Simulation summary

We ran MACE-MPA-0 (machine-learned potential) on Cu6Ge in R-3m, rhombohedral and found that its unit-cell volume (hexagonal axes, Z = 3) is 263.7 Å³.

When Fe5Co4Ni in P4/mmm is calculated with PET-OMat-S (machine-learned potential), the unit cell volume (Z = 1) is 114.7 Å³.